Calculated properties

Formula	Symmetry	System	Method	Result	experiment
(001)-oriented Pt5Ni7 surface	C2/m	slab thickness = 11.0 Å	PBEsol+DMFT	electronic heat capacity coefficient γ 153.8 mJ/(mol K²)	-
Sr3Pd8Bi	R3m	-	r2SCAN	energy above hull 55 meV/atom; cohesive energy 3.90 eV/atom; states at Fermi level 0.61 per eV per atom; unenhanced Sommerfeld coefficient 17.2 mJ/(mol K²); density 9.14 g/cm³; formation energy with spin-orbit coupling -0.523 eV/atom	-
TiTaPt2AlCu3	Pmm2	-	PBEsol+DMFT	electronic heat capacity coefficient γ 13.392 mJ/(mol K²)	-
PdAu6In2	C2/m	-	r2SCAN	energy above hull 4 meV/atom; cohesive energy 3.47 eV/atom; states at Fermi level 0.29 per eV per atom; unenhanced Sommerfeld coefficient 6.12 mJ/(mol K²); density 15.65 g/cm³; formation energy with spin-orbit coupling -0.199 eV/atom	-
Nb6AlBi	Pm-3	-	PBEsol+DMFT	electronic heat capacity coefficient γ 35.944 mJ/(mol K²)	-
Y3AgGa3	C2/m	-	r2SCAN	energy above hull 19 meV/atom; cohesive energy 4.06 eV/atom; states at Fermi level 0.49 per eV per atom; unenhanced Sommerfeld coefficient 8.12 mJ/(mol K²); density 6.11 g/cm³	-
V2Rh3Pt3	P-6m2	-	r2SCAN	energy above hull 18 meV/atom; cohesive energy 5.80 eV/atom; states at Fermi level 0.82 per eV per atom; unenhanced Sommerfeld coefficient 15.52 mJ/(mol K²); density 14.73 g/cm³; formation energy with spin-orbit coupling -0.460 eV/atom	-
SrAlON	Pca21	-	r2SCAN	isochoric heat capacity (50 K) 13.6 J/(mol K); isochoric heat capacity (100 K) 32.0 J/(mol K); isochoric heat capacity (200 K) 58.8 J/(mol K); isochoric heat capacity (298 K) 74.0 J/(mol K); isochoric heat capacity (600 K) 91.6 J/(mol K); isochoric heat capacity (1000 K) 96.4 J/(mol K)	-
Bi2Pd	C2/m	-	PBEsol+DMFT	electronic heat capacity coefficient γ 3.171 mJ/(mol K²)	Bi2Pd (β, I4/mmm): Sommerfeld coefficient 7.56 mJ/(mol K²) (single crystal, specific heat)
MoSiN2	P3m1	-	PBEsol+DMFT	electronic heat capacity coefficient γ 1.228 mJ/(mol K²)	-
LiCu2Al	P4/mmm	-	r2SCAN	energy above hull 19 meV/atom; cohesive energy 3.43 eV/atom; states at Fermi level 0.26 per eV per atom; unenhanced Sommerfeld coefficient 2.40 mJ/(mol K²); density 5.38 g/cm³	-
Nb3Tc4Ga2	I4/mmm	-	r2SCAN, harmonic, at constant volume	harmonic heat capacity at 298 K by r2SCAN 208.8 J/(mol K)	-